Computed values

When SrBa5S2Se4 (No. 12) is calculated with MACE-MPA-0+D3(BJ) (machine-learned potential), the cell volume is 815.3 Å³, the number of atoms in the cell is 24 and the volume per atom is 33.97 Å³.
We ran rVV10 on hafnium telluride (Hf3Te2) (No. 139) and found that its cell volume is 256.7 Å³ and its number of formula units Z is 2.
When TlSbO3 (No. 163) is calculated with r²SCAN+rVV10, the cell volume is 344.6 Å³ and the number of atoms in the cell is 20.
When spodumene (AlLiSi2O6) is calculated with DFT (r2SCAN), the cell volume is 389.6 Å³ and the number of atoms in the cell is 40.
When barium iodide (BaI4) (No. 2) is calculated with r²SCAN+rVV10, the cell volume (Z = 2) is 425.6 Å³.
We ran DFT (r2SCAN) on intermetallic Pd2PtAg2 (No. 166) and found that its cell volume (hexagonal axes) is 236.7 Å³ and its number of atoms in the cell is 15.
We ran r²SCAN+rVV10 on nickel hydroxide (No. 166) and found that its cell volume (hexagonal axes) is 116.0 Å³, its number of formula units Z is 3 and its volume per atom is 7.730 Å³.
We ran DFT (r2SCAN) on lithium copper manganese selenide (LiCuMn3Se4) (No. 111) and found that its cell volume (9 atoms) is 200.2 Å³.
We ran r²SCAN+rVV10 on PbAu2SeS (P212121) and found that its cell volume is 491.2 Å³ and its number of formula units Z is 4.
When Cd2SSe (R-3m) is calculated with revTPSS, the cell volume (hexagonal axes, 12 atoms) is 259.0 Å³ and the volume per atom is 21.59 Å³.
When intermetallic Pt2AuAg (No. 12) is calculated with PET-OMat-S (machine-learned potential), the cell volume (8 atoms) is 132.1 Å³ and the volume per atom is 16.51 Å³.
When intermetallic ScAg2 (No. 139) is calculated with r²SCAN+D4, the cell volume is 110.0 Å³ and the number of atoms in the cell is 6.
We ran PBE+D3(BJ) on NbSeTe (No. 156) and found that its cell volume is 278.3 Å³ and its number of formula units Z is 4.
When BiI2Br (No. 12) is calculated with r²SCAN+rVV10, the cell volume is 634.1 Å³ and the number of formula units Z is 4.
We ran DFT (PBEsol) on tantalum titanium carbide (TaTi2C3) (No. 164) and found that its cell volume (6 atoms) is 61.63 Å³ and its volume per atom is 10.27 Å³.
When lead sulfide (No. 186) is calculated with DFT (PBE), the cell volume (4 atoms) is 112.9 Å³.
When La2Zn17 (R-3m) is calculated with MACE-MPA-0 (machine-learned potential), the cell volume (hexagonal axes) is 959.9 Å³, the number of atoms in the cell is 57 and the volume per atom is 16.84 Å³.
When C2H4N2S2 (No. 14) is calculated with rVV10, the cell volume (20 atoms) is 242.0 Å³.
We ran DFT (PBE) on CsNa2BO3 (Pmmn) and found that its cell volume is 294.7 Å³ and its number of atoms in the cell is 14.
We ran DFT (PBE) on AlIn3P2N2 (No. 8) and found that its cell volume is 622.9 Å³ and its number of atoms in the cell is 32.
When intermetallic Fe5Co2Pd (No. 119) is calculated with EAM (force field), the cell volume is 189.5 Å³, the number of formula units Z is 2 and the volume per atom is 11.84 Å³.
We ran PET-MAD-S 1.6 (machine-learned potential) on cesium potassium cadmium antimonide (CsKCd2Sb2) (No. 12) and found that its cell volume (12 atoms) is 450.9 Å³.
When intermetallic Hf2CuGa (No. 225) is calculated with DFT (PBEsol), the cell volume is 271.6 Å³, the number of formula units Z is 4 and the volume per atom is 16.98 Å³.
When titanium monosilicide (No. 65) is calculated with DFT (r2SCAN), the cell volume (Z = 2) is 57.63 Å³ and the volume per atom is 14.41 Å³.
When Al4CdSbP3Se (No. 6) is calculated with PET-OMAD-S (machine-learned potential), the cell volume is 464.8 Å³ and the number of atoms in the cell is 20.
When Hg2ZnSe2Te (No. 1) is calculated with DFT (r2SCAN), the cell volume is 348.7 Å³ and the number of formula units Z is 2.
When rubidium scandium hafnium oxide (RbScHfO4) (No. 12) is calculated with hybrid DFT (HSE06), the cell volume (28 atoms) is 424.2 Å³ and the volume per atom is 15.15 Å³.
When chalcopyrite AgGaSe2 (I-42d) is calculated with DFT (PBEsol), the cell volume is 389.0 Å³ and the number of formula units Z is 4.
We ran Stillinger-Weber (force field) on zinc mercury sulfide (ZnHgS2) (No. 31) and found that its cell volume (8 atoms) is 197.0 Å³.
When titanium germanide (Ti5Ge) (No. 65) is calculated with PET-OMat-S (machine-learned potential), the cell volume (12 atoms) is 198.6 Å³.
We ran DFT (PBE) on TaCu3As2I2 (No. 35) and found that its cell volume (Z = 2) is 420.3 Å³ and its volume per atom is 26.27 Å³.
When strontium molybdenum tungsten oxide (Sr4MoWO8) (No. 65) is calculated with TM, the cell volume is 400.6 Å³ and the number of atoms in the cell is 28.